DFT results

r²SCAN gives ZrFe4Ru (F-43m) a density of 8.33 g cm⁻³, an energy relative to competing phases of 108 meV atom⁻¹, an E_coh per atom of 5.24 eV/atom and a Fermi-level density of states of 0.52 per eV per atom.